tetragonal rhodium platinum indium boride Rh2PtInB [#123] | r2SCAN+rVV10 | volume of the unit cell (5 atoms): 70.44 Å³
monoclinic Ti-W-Al compound Ti2WAl2 [#12] | PET-OMat-S (machine-learned potential) | conventional cell volume: 161.2 Å³ | number of atoms in the cell: 10
rock-salt AgCl [Fm-3m] | MACE-MPA-0 (machine-learned potential) | unit cell volume: 178.1 Å³ | number of atoms in the cell: 8
tetragonal Sr-Zr-Cu compound SrZrCu2 [#123] | vdW-DF2 | cell volume V (Z = 1): 91.09 Å³
trigonal C6 Cr1 Mo1 Si4 [#156] | DFT-r2SCAN | cell volume: 131.3 Å³ | number of atoms in the cell: 12
orthorhombic strontium iridium oxide SrIrO4 [#62] | DFT-r2SCAN | conventional cell volume (24 atoms): 371.8 Å³
tetragonal Lu8 O8 S1 Te3 [#123] | DFT-PBEsol | conventional cell volume: 337.0 Å³ | number of formula units Z: 1 | volume per atom: 16.85 Å³
CrB-type ScSi [#63] | HSE12s+SOC | unit-cell volume: 143.7 Å³ | number of formula units Z: 4
orthorhombic As1 Ba4 Sb3 Y4 [#38] | DFT-r2SCAN | unit cell volume: 844.5 Å³ | number of formula units Z: 2
hexagonal silver aluminum sulfide AgAlS2 [#194] | r2SCAN+D3(BJ)-ATM | cell volume: 155.2 Å³ | number of formula units Z: 2
orthorhombic B1 Ga1 In2 P3 Sb1 [#25] | DFT-r2SCAN | unit cell volume (Z = 1): 178.4 Å³ | volume per atom: 22.30 Å³
tetragonal niobium nickel silicide NbNiSi [#139] | DFT-PBEsol | unit cell volume: 159.7 Å³ | number of formula units Z: 4